Computed values

Calculations on TiHfGe2O8 (Immm, #71) with DFT (PBE) yield a cell volume V (24 atoms) of 259.2 Å³. With r2SCAN meta-GGA, we obtain for Ta3La2Ge4 (P2_1/c, #14) a conventional cell volume of 362.3 Å³ and a number of formula units Z of 2. With r2SCAN+rVV10, we obtain for ThLaN2Br (P2/m, #10) a conventional cell volume of 217.1 Å³, a number of atoms in the cell of 10 and a volume per atom of 21.71 Å³. Calculations on Pt7TiCa2P3 (I-4m2, #119) with r2SCAN meta-GGA yield a conventional cell volume (26 atoms) of 437.6 Å³. Calculations on AlYO3 perovskite with MACE-MPA-0 (machine-learned potential) yield a unit cell volume of 209.6 Å³ and a number of formula units Z of 4. Calculations on IrNi8 (I4/mmm) with HSEsol yield a unit cell volume of 201.0 Å³ and a number of atoms in the cell of 18. Calculations on RuNi2Co (P3m1, #156) with MACE-MPA-0 (machine-learned potential) yield a cell volume V of 47.08 Å³ and a number of atoms in the cell of 4. With rev-vdW-DF2, we obtain for SnS (P2_1/m, #11) a unit cell volume of 97.73 Å³ and a number of formula units Z of 2. With DFT-LDA, we obtain for AlN (P6_3/mmc, #194) a cell volume of 32.82 Å³ and a number of formula units Z of 2. Calculations on Y2Mg3Sb4 (P-43m, #215) with DFT (PBE) yield a cell volume of 321.6 Å³ and a number of formula units Z of 1. Calculations on 1T-Nb2CS2 with r2SCAN+rVV10 yield a conventional cell volume (5 atoms) of 80.45 Å³. With DFT (PBEsol), we obtain for Ag5As (R32, #155) a unit cell volume (hexagonal axes) of 305.6 Å³ and a number of formula units Z of 3. Calculations on BaTiO3 (Amm2) with SevenNet-l3i5 (machine-learned potential) yield a unit cell volume of 135.7 Å³ and a number of atoms in the cell of 10. With HSE06 hybrid DFT, we obtain for ZnCuPtSc (F-43m, #216) a unit-cell volume of 249.4 Å³ and a number of formula units Z of 4. With DFT (PBEsol), we obtain for WV4Ta (F-43m, #216) a cell volume (Z = 4) of 341.1 Å³. Calculations on NbSi6C5Ge2 (R3m, #160) with GFN1-xTB (tight binding) yield a volume of the conventional unit cell (hexagonal axes, 42 atoms) of 626.4 Å³ and a volume per atom of 14.91 Å³. Calculations on Bi2O2Te (I4/mmm, #139) with SevenNet-0 (machine-learned potential) yield a unit cell volume (Z = 2) of 207.6 Å³ and a volume per atom of 20.76 Å³. Calculations on ZrY2O2 (I4/mmm, #139) with DFT-LDA yield a cell volume of 203.7 Å³ and a number of formula units Z of 2. With PBE+D3(BJ), we obtain for ReMoW2Te8 (Pm, #6) a volume of the unit cell (12 atoms) of 295.2 Å³ and a volume per atom of 24.60 Å³. Calculations on Au2SnSb (R3m) with r2SCAN meta-GGA yield a unit-cell volume (hexagonal axes, Z = 3) of 283.8 Å³. Calculations on Zr6ScN8 (Fm-3m, #225) with r2SCAN meta-GGA yield a unit-cell volume (60 atoms) of 748.2 Å³. With r2SCAN+U, we obtain for Tc2CrNaO6 (Cm, #8) a unit cell volume of 262.4 Å³ and a number of formula units Z of 2. With DFT (PBEsol), we obtain for RhTi5Sb3 (P6_3/mcm, #193) a unit-cell volume of 314.1 Å³, a number of atoms in the cell of 18 and a volume per atom of 17.45 Å³. With PET-OMat-S (machine-learned potential), we obtain for Li2SrTe2 (P-3m1) a unit-cell volume of 145.3 Å³ and a number of atoms in the cell of 5.